{"compound": "trigonal chromium sesquisulfide", "system": "(10-10) facet, top layer Cr₃S₄, then Cr₂S₄, from the bulk band edges", "method": "hybrid DFT (HSE06)", "surface ionization energy [eV]": 6.46}
{"compound": "CaN2F2", "space_group": "C2/m", "method": "r2SCAN+rVV10", "magnitude of CQ(N) [MHz]": 5.68, "highest NQR transition frequency for N [MHz]": 4.28, "electric field gradient Vzz at F [×10²¹ V/m²]": -1.42, "electric field gradient asymmetry η at the fluorine nucleus": 0.05}
{"compound": "In₂ScZr₅", "space_group": "Pbam", "method": "DFT (r2SCAN)", "ρλ product along the least favorable axis [×10⁻¹⁶ Ω m²]": 22.4}
{"compound": "BaCaZnP2", "space_group": "Cmc21", "method": "r2SCAN+rVV10 shifted to the HSE06 gap", "calculated E_onset − Eg [eV]": 0.50, "direct absorption onset at α = 10 μm⁻¹ [eV]": 2.44, "direct absorption coefficient at 589 nm [per μm]": 3.6, "ideal solar cell efficiency for a 0.5 μm thick absorber with direct absorption only [%]": 21.7}
{"compound": "NaMoSiO5", "space_group": "C2/c", "method": "r2SCAN+U", "average Bader charge of Na [e]": 0.90, "average Bader charge of Mo [e]": 2.77, "average Bader charge of Si [e]": 3.32, "average Bader charge of O [e]": -1.40}
{"compound": "As₂BaO₆", "space_group": "C2/c", "method": "DFT (r2SCAN)", "root-mean-square displacement of Ba along one axis at 298 K [angstrom]": 0.090, "root-mean-square displacement of As along one axis at 298 K [angstrom]": 0.076, "root-mean-square displacement of O along one axis at 298 K [angstrom]": 0.096}
{"compound": "2H-tungsten diselenide", "space_group": "P6₃/mmc", "method": "DFT-PBE", "frequency of the highest optical mode at Γ with LO–TO splitting [cm-1]": 299}
{"compound": "In₃La₄Sn", "space_group": "I4/mmm", "method": "DFT (r2SCAN)", "occupation n_5p per In atom": 1.9, "occupied In 5p band center relative to the Fermi level [eV]": -1.68, "occupation n_5s per Sn atom": 1.4, "occupied Sn 5s band center relative to the Fermi level [eV]": -7.35, "occupation n_5p per Sn atom": 2.7, "occupied Sn 5p band center relative to the Fermi level [eV]": -2.04}
{"compound": "HgNa₂O₂", "space_group": "I4/mmm", "system": "Naᵢ, under the most favorable growth conditions for the defect", "method": "r2SCAN with HSE06 band edges", "remark": "further charges may be stable", "defect formation energy at the valence band maximum (q = +1) [eV]": -0.50}
{"compound": "Br₂Fe₂OS₂Sr₂", "space_group": "I4/mmm", "method": "DFT (r2SCAN)", "frequency of the lowest Γ-point optical mode (negative values denote imaginary frequencies) [cm-1]": 36.01}
{"compound": "Li4CeNp3S8", "space_group": "R-3m", "method": "DFT (r2SCAN)", "electron effective mass in the ab plane [m_e]": 0.38, "electron effective mass along [001] [m_e]": 0.61}
{"compound": "Cu3PSe4", "space_group": "Pmn21", "system": "(110) surface, ending in CuSe over CuSe and Cu", "method": "DFT (r2SCAN)", "perpendicular relaxation of the outermost selenium atoms away from the slab's central plane [angstrom]": 0.07, "perpendicular relaxation of the outermost copper atoms away from the slab's central plane [angstrom]": -0.74}
{"compound": "CHfTa", "space_group": "P3m1", "method": "DFT (r2SCAN)", "plasma frequency [eV]": 4.33, "rms Fermi velocity ⟨v_F²⟩^(1/2) [×10⁵ m/s]": 3.73, "ρ0λ product [×10⁻¹⁶ Ω m²]": 10.9, "ωp,min [eV]": 4.31, "largest intraband plasma frequency [eV]": 4.34, "product of resistivity and electron mean free path along the most favourable axis [×10⁻¹⁶ Ω m²]": 10.8}
{"compound": "AgGaSeTe", "space_group": "Cc", "system": "F_Te", "method": "r2SCAN+rVV10 with HSE06 band edges", "ZPL position for electron capture by a center of charge 0 [eV]": 0.78, "Franck-Condon shift dFC for capture of an electron by a center of charge 0 [eV]": 0.98, "avg. phonon energy (e⁻ capture at q = 0) [meV]": 14, "classical barrier for electron capture by multiphonon emission at a center of charge 0 [eV]": 0.01}
{"compound": "Zn2AsBr", "space_group": "P-4m2", "method": "DFT (r2SCAN)", "formation energy from the elements [eV/atom]": -0.56}
{"compound": "antiperovskite AlCe₃N", "space_group": "Pm-3m", "method": "DFT (r2SCAN)", "atomic volume [Å3/atom]": 23.7}
{"compound": "GaPtRh", "space_group": "Pnma", "method": "DFT (r2SCAN)", "44 component of the elastic stiffness tensor in Voigt notation [GPa]": 81.7, "55 component of the elastic stiffness tensor in Voigt notation [GPa]": 69.1, "66 component of the elastic stiffness tensor in Voigt notation [GPa]": 85.6}
{"compound": "F₂Ge₄Se₇", "space_group": "C2", "method": "HSE06+D3", "formation energy from the elements [eV/atom]": -0.68}
{"compound": "C₁₆H₁₆N₂O₃", "space_group": "P-1", "method": "r2SCAN+rVV10", "me* at 14° from the (100) plane normal [m_e]": 3.1, "me* at 15° from c [m_e]": 6.0, "electron effective mass at 8° from the normal to the ac plane [m_e]": 43}
{"compound": "BaTl₂", "space_group": "P6₃/mmc", "method": "HSE06 + spin-orbit coupling", "σa/τ (undoped, 300 K) [×10¹⁸ per Ω m s]": 43, "σa/τ (undoped, 600 K) [×10¹⁸ per Ω m s]": 50, "σa/τ (undoped, 900 K) [×10¹⁸ per Ω m s]": 58, "ratio of c-axis electrical conductivity to relaxation time at room temperature without doping [×10¹⁸ per Ω m s]": 25, "ratio of c-axis electrical conductivity to relaxation time at 600 K without doping [×10¹⁸ per Ω m s]": 33, "ratio of c-axis electrical conductivity to relaxation time at 900 K without doping [×10¹⁸ per Ω m s]": 41}
{"compound": "Hf₂PtSSe₃Te₂", "space_group": "Cm", "system": "(001) in-plane biaxial strain of +1%", "method": "SevenNet-l3i5+D3(BJ) (machine-learned potential)", "atomic volume [Å3/atom]": 24.6}
{"compound": "Ba₃MnO₈Ti₂", "space_group": "P-3m1", "method": "r2SCAN+U", "magnetic moment per atom [μB/atom]": 0.36}
{"compound": "Mn₂Na₁₀O₉", "space_group": "P-1", "method": "r2SCAN+U", "atomic volume [Å3/atom]": 14.2}
{"compound": "Li₂Se₃Sn", "space_group": "Cc", "system": "Hᵢ", "method": "DD-RSH-CAM", "(+/-) thermodynamic transition level above the valence band edge [eV]": 2.16, "(+/-) thermodynamic transition level below the conduction band edge [eV]": 0.72}